Calculated properties

YScZnIn [F-43m]; r²SCAN; unit cell volume (16 atoms): 362.0 Å³; volume per atom: 22.62 Å³